Computed values

Cl6Na3Sc in No. 14 by r2SCAN => electronic permittivity 2.79, ionic permittivity 7.24, refractive index 1.67, birefringence 0.012, reflectance below the gap 0.063, electronic polarisability 21.0 Å³ per formula unit
SRO(010)/AlGaAs2(001) [zincblende (100)] by r²SCAN+rVV10 with HSE06 band edges (remark: this method failed a lab check: a barrier's change between two metals on one substrate) => electron barrier 0.93 eV, hole barrier 0.82 eV
F6InTa in No. 166 by r2SCAN => lowest optical phonon at the zone centre (negative if imaginary) -45.74 cm⁻¹, mean electronic relative permittivity 2.626, long-wavelength refractive index (mean over directions) 1.620, birefringence (extraordinary less ordinary index) 0.031
Al4As2PSb in No. 82 by GFN1-xTB (tight binding) => shear modulus (Hill average) 27.73 GPa, Young's modulus (Hill average) 73.47 GPa, elastic constant C11 94.41 GPa, elastic constant C12 58.64 GPa, elastic constant C13 58.01 GPa, elastic constant C33 91.61 GPa
AgF6U in No. 132 by r²SCAN+U => energy above hull 0.0 meV/atom, density 5.98 g/cm³
HfNa2SnTe4 in No. 10 by r²SCAN+rVV10 => permittivity at 633 nm (ε1) 5.0, permittivity at 633 nm (ε2) 6.1
Hf2Si in Pnma by r2SCAN => nearest neighbours (Hf–Si) 2.80 Å
CaIr2P2 in P3221, at 600 K by r2SCAN => lattice thermal conductivity (a) 2.0 W/(m K), lattice thermal conductivity (b) 2.0 W/(m K), lattice thermal conductivity (c) 3.3 W/(m K)
SiC in P3m1, holes by r²SCAN + SOC => Seebeck coefficient at 300 K (doping 1e+18 per cm³) 596 μV/K, Seebeck coefficient at 300 K (doping 1e+19 per cm³) 398 μV/K, Seebeck coefficient at 300 K (doping 1e+20 per cm³) 208 μV/K, Seebeck coefficient at 300 K (doping 1e+21 per cm³) 66 μV/K
Mn3O10Zn in No. 2 by r²SCAN+U+rVV10 => elastic constant (C24) -1.2 GPa, elastic constant (C25) 1.7 GPa, elastic constant (C26) -0.6 GPa, elastic constant (C34) -0.2 GPa, elastic constant (C35) 1.0 GPa, elastic constant (C36) 0.8 GPa
AuCu3-type Al3U, neutral interstitial H atom (H_i), U-rich case, periodic cell with 32 atoms by MS-PBEl (remark: doubtful: it includes the strain energy of another functional's geometry) => formation energy -0.05 eV
Cr2CuPd6 in No. 69 by r2SCAN => field gradient Vzz (Cr) 1.54 ×10²¹ V/m², field gradient's asymmetry (Cr) 0.29, quadrupole coupling size (Cr) 5.59 MHz, highest NQR line (Cr) 2.84 MHz, field gradient Vzz (Cu) -1.44 ×10²¹ V/m², field gradient's asymmetry (Cu) 0.71